DFT results

DFT-r2SCAN predicts that SrSnV$_{2}$O$_{8}$ [P$\bar{3}$m1] has a mean Bader charge (Sr) of 1.71 e, a mean Bader charge (Sn) of 2.70 e, a mean Bader charge (V) of 2.28 e and a mean Bader charge (O) of -1.12 e.
r2SCAN with HSE06 band edges predicts that an O monovacancy in Rb$_{2}$TbYO$_{4}$ [P$\bar{3}$m1] (site 2d at 1/3 2/3 0.59, in the growth that favours it most) (remark: further charges may be stable) has a formation energy with Fermi level at valence band top (charge +2) of -3.92 eV, a formation energy with Fermi level at valence band top (charge +1) of -1.41 eV and a formation energy with Fermi level at valence band top (charge 0) of 2.73 eV.
DFT-HSE06 gives ε-Ti$_{2}$N (-1.5% uniaxial strain along [110]) a lowest optical phonon at the zone centre (negative if imaginary) of 75.74 cm⁻¹.
DFT-r2SCAN gives Ta$_{4}$AlP [P4/mcc] a states at the Fermi level of 0.46 per eV per atom.
DFT-r2SCAN gives CuZr$_{2}$S$_{4}$ [Fd$\bar{3}$m] a mean phonon frequency (Cu) of 132 cm-1, a mean phonon frequency (Zr) of 145 cm-1 and a mean phonon frequency (S) of 263 cm-1.
r2SCAN and HSE06 gives Li2CuO2 [C2/m] a highest polar longitudinal frequency of 719 cm-1.
r2SCAN+rVV10 gives Y$_{8}$SbP$_{3}$Te$_{4}$ [R$\bar{3}$m] an elastic constant (C11) of 136 GPa, an elastic constant (C12) of 36.3 GPa, an elastic constant (C13) of 51.4 GPa, an elastic constant (C33) of 120 GPa, an elastic constant (C44) of 61.0 GPa and an elastic constant (C14) of -21.0 GPa.
DFT-r2SCAN predicts that Au$_{6}$Zn$_{5}$Al [C2/m] has a mean Bader basin volume (Au) of 20.8 Å³, a mean Bader basin volume (Zn) of 11.4 Å³ and a mean Bader basin volume (Al) of 6.5 Å³.
r2SCAN+U shifted to the HSE06 gap predicts that Cs2RbUF8 [I-4m2] has an onset of direct absorption at 1 per μm of 5.67 eV, a calculated onset above band gap of 2.28 eV, an onset of direct absorption at 10 per μm of 5.72 eV, a direct absorption at 589 nm of 0.00 per μm and an efficiency of an ideal solar cell 0.5 μm thick by direct absorption of 0.1 %.
PBEsol+D3(BJ) predicts that Ba2 S2 Sr1 Te1 [Cm] (remark: doubtful: it includes the strain energy of another functional's geometry) has a formation energy of -2.06 eV per atom.
DFT-r2SCAN predicts that Ni$_{2}$Pd$_{8}$Ag [C2/m] has a resistivity times mean free path along worst axis of 14.7 ×10⁻¹⁶ Ω m² and a spin polarisation of current of 46 %.
DFT-r2SCAN predicts that AuSc4N3 [P63/mmc] has a log moment slope with log volume of -0.14 and a hydrostatic bulk modulus of 161 GPa.
DFT (LDA) predicts that Cd$_{4}$SnGeO$_{8}$ [C2/m] (remark: doubtful: the gap is so narrow that the bands may be crossed or inverted) has a calculated smallest direct gap of 0.190 eV.
DFT-r2SCAN predicts that KLi$_{3}$GeO$_{4}$ [P$\bar{1}$] (remark: without LO-TO splitting) has a highest zone-center phonon frequency of 774 cm⁻¹.
DFT-r2SCAN predicts that Sr$_{2}$ZrSnO$_{6}$ [Fm$\bar{3}$m] (remark: has imaginary modes; without LO-TO splitting) has a highest zone-center phonon frequency of 842 cm⁻¹.
DFT-HSE06 gives Ba$_{2}$AgInO$_{4}$ [P4/mmm] a calculated band gap of 2.48 eV.
HSE06+D3 gives ordered MgSe$_{0.5}$S$_{0.5}$ [R3m] a net magnetic moment of 0.00 μB per atom.
r2SCAN+rVV10 predicts that KLiTlBi [R3m] has a nearest neighbours (Li–Bi) of 2.79 Å, a nearest neighbours (Li–Tl) of 3.22 Å and a nearest neighbours (K–Tl) of 3.61 Å.
r2SCAN+rVV10 gives a film of CdGeAs$_{2}$(110) on AlAs(110) a work of separation of 1.58 J/m², a shortest distance across of 2.41 Å and an interface dipole of -0.08 eV.
r2SCAN with HSE06 band edges gives Mo-site Co in ErMoO$_{4}$F [P2$_{1}$/c] (in the growth that favours it most) a formation energy with Fermi level in mid gap of 4.24 eV.
DFT-r2SCAN predicts that La$_{2}$Pd$_{9}$Bi [P4/mmm] has an interband ε2 (0.5 eV) of 49, an interband ε2 (0.75 eV) of 31, an interband ε2 (1 eV) of 31, an interband ε2 (1.25 eV) of 23, an interband ε2 (1.5 eV) of 17 and an interband ε2 (2 eV) of 22.
DFT-r2SCAN gives Heusler Rh$_{2}$MnSi a largest atomic moment of 3.82 μB, a magnetisation of 1.11 T, a size of the spin polarisation at Fermi level of 88 % and a lead of parallel spins over the best other order of 97 meV per magnetic atom.
r2SCAN with HSE06 band edges predicts that Sc on Ta's site in B-Ta2O5 [C2/c] (in the growth that favours it most) (remark: further charges may be stable) has a formation energy with Fermi level at valence band top (charge 0) of 4.00 eV, a formation energy with Fermi level at valence band top (charge -1) of 4.92 eV and a formation energy with Fermi level at valence band top (charge -2) of 6.07 eV.
r2SCAN with HSE06 band edges gives an Y antisite on the Cu site in Y$_{3}$CuGeSe$_{7}$ [P6$_{3}$] (in the growth that favours it most) (remark: further charges may be stable) a formation energy with Fermi level in mid gap of 1.80 eV.
DFT-r2SCAN gives CaRhAsO$_{6}$ [P$\bar{3}$1c] a Curie temperature of 139 K, a mean field temperature of 273 K, a Curie Weiss temperature of 273 K, a magnon bandwidth of 113 meV, a spin wave stiffness of 105 meV Å² and an exchange stiffness of 0.77 pJ/m.
DFT-r2SCAN predicts that Sc$_{6}$NiBi$_{2}$ [P$\bar{6}$2m] has a mean interband ε2 from 800 to 2500 nm of 25.
r2SCAN with spin–orbit coupling gives Ag$_{2}$ZnO$_{4}$ [I4$_{1}$/a] (remark: The undoped crystal's own electrons and holes change the coefficient by 10 μV/K or more up to 10¹⁹ per cm³ at 900 K, and the second set's often at heavier doping and lower temperature too. Those values, of which some even have their sign reversed, hang on the gap, and on giving electrons and holes the same relaxation time. r2SCAN usually makes a gap too narrow. HSE06 gives these bands a gap of 2.18 eV) a undoped conductivity over relaxation time (600 K) of 0.00095 ×10¹⁸ per Ω m s and a undoped conductivity over relaxation time (900 K) of 0.039 ×10¹⁸ per Ω m s.
r2SCAN+rVV10 gives the (10$\bar{1}$0) facet of ScS [P6$_{3}$/mmc] a surface energy of 1.16 J/m².
DFT-r2SCAN gives Sr$_{2}$InNbO$_{6}$ [P2$_{1}$/c] a vibrational free energy (50 K) of 57 meV/atom, a vibrational free energy (100 K) of 55 meV/atom, a vibrational free energy (200 K) of 43 meV/atom, a vibrational free energy (298 K) of 23 meV/atom, a vibrational free energy (600 K) of -75 meV/atom and a vibrational free energy (1000 K) of -262 meV/atom.
DFT-r2SCAN gives LaSiF [Cmcm] a colour CIELAB (L*) of 71, a colour CIELAB (a*) of -2, a colour CIELAB (b*) of 15 and a colour CIELAB (C*) of 15.
DFT-PBEsol predicts that MgScZr [P3m1] has a bulk modulus of 60 GPa.
r2SCAN with HSE06 band edges predicts that H in an interstitial position in Ca$_{4}$Al$_{2}$Si$_{2}$O$_{11}$ [C2] has a transition level above valence band (+1/-1) of 3.83 eV and a transition level below conduction band (+1/-1) of 2.74 eV.